Calculated properties

formula & space group & system & method & remark & result \\
\hline
AgScSnS4 & #74 & - & DFT (r2SCAN) & - & electron Fröhlich coupling constant 0.484; electron polaron binding energy Ep 18 meV; electron-polaron mass m_pol 0.23 mₑ; dimensionless Fröhlich hole–phonon coupling constant 0.905; hole-polaron binding energy Eb 34 meV; polaronic hole mass 0.78 mₑ \\
BaCuAlSi2 & #119 & +1.6% uniaxial strain along [001], other dimensions held & DFT (r2SCAN) & without LO-TO splitting & highest optical phonon frequency at Γ 336 cm-1 \\
samarium metaborate (SmB3O6) & #15 & at 300 K & DFT (r2SCAN) & - & a-axis lattice thermal conductivity of a single 100 nm grain 5.2 W/m·K; lattice thermal conductivity κL of an individual 100 nm crystallite along the b axis 2.2 W/m·K; intragranular κ_lat along the c axis (grain size 100 nm) 2.8 W/m·K \\
CoAl3 & #62 & - & DFT (r2SCAN) & - & minimum cobalt–aluminum bond distance d_min 2.42 angstrom \\